Simulation summary

## orthorhombic Ga9Co3Er2 (Cmcm, no. 63)
DFT-PBE results
unit cell volume: 879.8 Å³
number of atoms in the cell: 56
volume per atom: 15.71 Å³

## orthorhombic PbCsBr3 (Cmcm, no. 63)
DFT-r2SCAN results
unit cell volume: 776.9 Å³
number of formula units Z: 4

## ScAgSn (Ima2)
r2SCAN+rVV10 results
conventional cell volume (Z = 12): 754.9 Å³

## tetragonal ScSi2 (I41/amd, no. 141)
r2SCAN+D3(BJ) results
conventional cell volume (Z = 4): 203.2 Å³

## monoclinic SnGa4Se7 (Pc, no. 7)
rev-vdW-DF2 results
cell volume (Z = 2): 645.1 Å³

## orthorhombic VOCl3 (Pnma, no. 62)
r2SCAN+rVV10 results
unit-cell volume: 494.4 Å³
number of atoms in the cell: 20

## rock-salt KF
LAK results
unit-cell volume: 146.9 Å³
number of formula units Z: 4

## LaYAl2O6 (Imm2)
MACE-MPA-0 (machine-learned potential) results
unit cell volume: 216.9 Å³
number of formula units Z: 2
volume per atom: 10.84 Å³